DFT results

Ba2ZnBi6 [C2/m, no. 12]
functional: r2SCAN+rVV10
unscreened plasma energy of the conduction electrons: 4.39 eV
minimum Drude plasma frequency over polarization directions: 3.30 eV
lowest plasmon energy ħω_pl: 10.97 eV
plasmonic figure of merit −ε′/ε″ at 633 nm: 0.49
total solar absorptance of an opaque surface: 33 %
daylight transmittance of a 10 nm film: 23 %

La3TaPd12 [P4/mmm, no. 123]
functional: r2SCAN meta-GGA
unscreened plasma energy of the conduction electrons: 3.10 eV
minimum Drude plasma frequency over polarization directions: 2.73 eV
lowest plasmon energy ħω_pl: 10.19 eV
total solar absorptance of an opaque surface: 50 %
daylight transmittance of a 10 nm film: 18 %
energy width ΔE of the hyperbolic window: 0.00 eV

CaPd4 [Imma, no. 74]
functional: r2SCAN meta-GGA
unscreened plasma energy of the conduction electrons: 4.05 eV
minimum Drude plasma frequency over polarization directions: 3.42 eV
lowest plasmon energy ħω_pl: 8.78 eV
plasmonic figure of merit −ε′/ε″ at 633 nm: 0.24
total solar absorptance of an opaque surface: 39 %
daylight transmittance of a 10 nm film: 27 %

LaAu4Sn12 [Im-3, no. 204]
functional: r2SCAN meta-GGA
unscreened plasma energy of the conduction electrons: 2.77 eV
lowest plasmon energy ħω_pl: 12.65 eV
plasmonic figure of merit −ε′/ε″ at 633 nm: 0.28
total solar absorptance of an opaque surface: 33 %
daylight transmittance of a 10 nm film: 12 %
average interband dielectric loss factor ε″ over the 800–2500 nm band: 53

Y5CSe4 [I4/m, no. 87]
functional: r2SCAN meta-GGA
unscreened plasma energy of the conduction electrons: 4.40 eV
minimum Drude plasma frequency over polarization directions: 4.13 eV
lowest plasmon energy ħω_pl: 1.90 eV
width of the transparent region above the plasmon frequency: 0.00 eV
total solar absorptance of an opaque surface: 56 %
daylight transmittance of a 10 nm film: 77 %

EuYIn2 [P4/mmm]
functional: r2SCAN meta-GGA
unscreened plasma energy of the conduction electrons: 3.48 eV
lowest plasmon energy ħω_pl: 11.82 eV
total solar absorptance of an opaque surface: 42 %
daylight transmittance of a 10 nm film: 18 %
average interband dielectric loss factor ε″ over the 800–2500 nm band: 29

Ca2Ni3RuGe4 [P-4m2]
functional: r2SCAN meta-GGA
unscreened plasma energy of the conduction electrons: 4.13 eV
minimum Drude plasma frequency over polarization directions: 3.23 eV
lowest plasmon energy ħω_pl: 16.03 eV
plasmonic figure of merit −ε′/ε″ at 633 nm: 0.45
total solar absorptance of an opaque surface: 40 %
daylight transmittance of a 10 nm film: 33 %

Na2MgCrH6 [P4/mmm, no. 123]
functional: r2SCAN meta-GGA
unscreened plasma energy of the conduction electrons: 2.66 eV
minimum Drude plasma frequency over polarization directions: 0.09 eV
lowest plasmon energy ħω_pl: 1.90 eV
width of the transparent region above the plasmon frequency: 2.64 eV
total solar absorptance of an opaque surface: 69 %
daylight transmittance of a 10 nm film: 94 %

Zr5C3N2 [R-3m, no. 166]
functional: r2SCAN meta-GGA
unscreened plasma energy of the conduction electrons: 5.61 eV
minimum Drude plasma frequency over polarization directions: 4.60 eV
lowest plasmon energy ħω_pl: 15.44 eV
total solar absorptance of an opaque surface: 49 %
daylight transmittance of a 10 nm film: 63 %
energy width ΔE of the hyperbolic window: 0.00 eV

V3WRu2 [P4/mmm]
functional: r2SCAN meta-GGA
unscreened plasma energy of the conduction electrons: 4.16 eV
minimum Drude plasma frequency over polarization directions: 3.67 eV
lowest plasmon energy ħω_pl: 11.43 eV
total solar absorptance of an opaque surface: 35 %
daylight transmittance of a 10 nm film: 12 %
energy width ΔE of the hyperbolic window: 0.00 eV

La2Au3Sn6 [I4mm]
functional: r2SCAN meta-GGA
unscreened plasma energy of the conduction electrons: 3.67 eV
minimum Drude plasma frequency over polarization directions: 2.60 eV
lowest plasmon energy ħω_pl: 12.48 eV
plasmonic figure of merit −ε′/ε″ at 633 nm: 0.10
total solar absorptance of an opaque surface: 36 %
daylight transmittance of a 10 nm film: 21 %

Au6In2Sn [C2/m, no. 12]
functional: r2SCAN meta-GGA
unscreened plasma energy of the conduction electrons: 6.78 eV
minimum Drude plasma frequency over polarization directions: 5.64 eV
lowest plasmon energy ħω_pl: 10.20 eV
plasmonic figure of merit −ε′/ε″ at 633 nm: 0.63
total solar absorptance of an opaque surface: 26 %
daylight transmittance of a 10 nm film: 23 %

CaRhPdAs2 [I-4m2, no. 119]
functional: r2SCAN meta-GGA
unscreened plasma energy of the conduction electrons: 3.98 eV
minimum Drude plasma frequency over polarization directions: 3.50 eV
lowest plasmon energy ħω_pl: 14.17 eV
plasmonic figure of merit −ε′/ε″ at 633 nm: 0.09
total solar absorptance of an opaque surface: 47 %
daylight transmittance of a 10 nm film: 39 %

Sc2MgZrN [P4/mmm, no. 123]
functional: r2SCAN meta-GGA
unscreened plasma energy of the conduction electrons: 3.07 eV
minimum Drude plasma frequency over polarization directions: 2.70 eV
lowest plasmon energy ħω_pl: 7.72 eV
total solar absorptance of an opaque surface: 51 %
daylight transmittance of a 10 nm film: 28 %
energy width ΔE of the hyperbolic window: 0.00 eV

Ca2Ni5Ga4 [Fmmm]
functional: r2SCAN meta-GGA
unscreened plasma energy of the conduction electrons: 3.53 eV
minimum Drude plasma frequency over polarization directions: 2.37 eV
lowest plasmon energy ħω_pl: 13.58 eV
plasmonic figure of merit −ε′/ε″ at 633 nm: 0.47
total solar absorptance of an opaque surface: 40 %
daylight transmittance of a 10 nm film: 39 %

Sr4GaBi4 [P42/nmc, no. 137]
functional: r2SCAN+rVV10
unscreened plasma energy of the conduction electrons: 1.84 eV
minimum Drude plasma frequency over polarization directions: 1.76 eV
lowest plasmon energy ħω_pl: 11.93 eV
total solar absorptance of an opaque surface: 67 %
daylight transmittance of a 10 nm film: 41 %
energy width ΔE of the hyperbolic window: 0.00 eV

ScAuIn2 [I4/mmm]
functional: r2SCAN meta-GGA
unscreened plasma energy of the conduction electrons: 4.71 eV
minimum Drude plasma frequency over polarization directions: 3.57 eV
lowest plasmon energy ħω_pl: 11.63 eV
plasmonic figure of merit −ε′/ε″ at 633 nm: 0.56
total solar absorptance of an opaque surface: 33 %
daylight transmittance of a 10 nm film: 21 %

La2YTe4 [Imma, no. 74]
functional: r2SCAN+rVV10
unscreened plasma energy of the conduction electrons: 2.97 eV
minimum Drude plasma frequency over polarization directions: 2.69 eV
lowest plasmon energy ħω_pl: 1.09 eV
width of the transparent region above the plasmon frequency: 0.65 eV
total solar absorptance of an opaque surface: 70 %
daylight transmittance of a 10 nm film: 56 %

ZrCo4Zn [F-43m, no. 216]
functional: r2SCAN meta-GGA
unscreened plasma energy of the conduction electrons: 3.76 eV
lowest plasmon energy ħω_pl: 15.58 eV
plasmonic figure of merit −ε′/ε″ at 633 nm: 0.14
total solar absorptance of an opaque surface: 38 %
daylight transmittance of a 10 nm film: 21 %
average interband dielectric loss factor ε″ over the 800–2500 nm band: 52

Ca3NTe [Pm-3m, no. 221]
functional: r2SCAN meta-GGA
unscreened plasma energy of the conduction electrons: 3.61 eV
lowest plasmon energy ħω_pl: 10.47 eV
total solar absorptance of an opaque surface: 62 %
daylight transmittance of a 10 nm film: 87 %
average interband dielectric loss factor ε″ over the 800–2500 nm band: 7.8

AgCdSb [F-43m, no. 216]
functional: r2SCAN+rVV10
unscreened plasma energy of the conduction electrons: 5.00 eV
lowest plasmon energy ħω_pl: 11.20 eV
total solar absorptance of an opaque surface: 43 %
daylight transmittance of a 10 nm film: 10 %
average interband dielectric loss factor ε″ over the 800–2500 nm band: 6.2

Ca3MgRh8 [R3m, no. 160]
functional: r2SCAN meta-GGA
unscreened plasma energy of the conduction electrons: 4.46 eV
minimum Drude plasma frequency over polarization directions: 4.28 eV
lowest plasmon energy ħω_pl: 9.83 eV
plasmonic figure of merit −ε′/ε″ at 633 nm: 1.0
total solar absorptance of an opaque surface: 29 %
daylight transmittance of a 10 nm film: 24 %

La4SbAsSe2 [P2/m, no. 10]
functional: r2SCAN+rVV10
unscreened plasma energy of the conduction electrons: 3.70 eV
minimum Drude plasma frequency over polarization directions: 3.57 eV
lowest plasmon energy ħω_pl: 1.37 eV
width of the transparent region above the plasmon frequency: 0.31 eV
total solar absorptance of an opaque surface: 61 %
daylight transmittance of a 10 nm film: 56 %

Ba2LaMg [P4mm, no. 99]
functional: r2SCAN meta-GGA
unscreened plasma energy of the conduction electrons: 1.74 eV
minimum Drude plasma frequency over polarization directions: 0.99 eV
lowest plasmon energy ħω_pl: 8.33 eV
plasmonic figure of merit −ε′/ε″ at 633 nm: 0.42
total solar absorptance of an opaque surface: 42 %
daylight transmittance of a 10 nm film: 38 %

Ta4Nb5Ru [P4/mmm, no. 123]
functional: r2SCAN meta-GGA
unscreened plasma energy of the conduction electrons: 6.60 eV
minimum Drude plasma frequency over polarization directions: 4.41 eV
lowest plasmon energy ħω_pl: 21.61 eV
plasmonic figure of merit −ε′/ε″ at 633 nm: 0.39
total solar absorptance of an opaque surface: 33 %
daylight transmittance of a 10 nm film: 23 %

La2Pt6AlSi [Pmmn, no. 59]
functional: r2SCAN meta-GGA
unscreened plasma energy of the conduction electrons: 3.33 eV
minimum Drude plasma frequency over polarization directions: 2.82 eV
lowest plasmon energy ħω_pl: 11.98 eV
plasmonic figure of merit −ε′/ε″ at 633 nm: 0.09
total solar absorptance of an opaque surface: 42 %
daylight transmittance of a 10 nm film: 27 %

HfCu6Al [Pmm2, no. 25]
functional: r2SCAN meta-GGA
unscreened plasma energy of the conduction electrons: 4.19 eV
minimum Drude plasma frequency over polarization directions: 3.60 eV
lowest plasmon energy ħω_pl: 14.06 eV
plasmonic figure of merit −ε′/ε″ at 633 nm: 0.28
total solar absorptance of an opaque surface: 38 %
daylight transmittance of a 10 nm film: 25 %

Ca2AgGe2 [C2/m, no. 12]
functional: r2SCAN meta-GGA
unscreened plasma energy of the conduction electrons: 3.17 eV
minimum Drude plasma frequency over polarization directions: 2.21 eV
lowest plasmon energy ħω_pl: 13.09 eV
total solar absorptance of an opaque surface: 56 %
daylight transmittance of a 10 nm film: 28 %
energy width ΔE of the hyperbolic window: 0.11 eV

Sc2Rh2Ga3 [C2/m, no. 12]
functional: r2SCAN meta-GGA
unscreened plasma energy of the conduction electrons: 3.98 eV
minimum Drude plasma frequency over polarization directions: 3.48 eV
lowest plasmon energy ħω_pl: 14.92 eV
plasmonic figure of merit −ε′/ε″ at 633 nm: 0.09
total solar absorptance of an opaque surface: 43 %
daylight transmittance of a 10 nm film: 31 %

BaPdAu [P-6m2]
functional: r2SCAN meta-GGA
unscreened plasma energy of the conduction electrons: 4.03 eV
minimum Drude plasma frequency over polarization directions: 2.57 eV
lowest plasmon energy ħω_pl: 20.05 eV
onset of interband transitions: 0.55 eV
total solar absorptance of an opaque surface: 57 %
daylight transmittance of a 10 nm film: 39 %

SrCa3Zn4 [P4/mmm, no. 123]
functional: r2SCAN meta-GGA
unscreened plasma energy of the conduction electrons: 5.39 eV
minimum Drude plasma frequency over polarization directions: 5.26 eV
lowest plasmon energy ħω_pl: 9.49 eV
plasmonic figure of merit −ε′/ε″ at 633 nm: 0.22
total solar absorptance of an opaque surface: 30 %
daylight transmittance of a 10 nm film: 36 %

MgMnPt2 [I4/mmm, no. 139]
functional: r2SCAN meta-GGA
unscreened plasma energy of the conduction electrons: 4.39 eV
minimum Drude plasma frequency over polarization directions: 3.98 eV
lowest plasmon energy ħω_pl: 16.12 eV
plasmonic figure of merit −ε′/ε″ at 633 nm: 0.23
total solar absorptance of an opaque surface: 36 %
daylight transmittance of a 10 nm film: 20 %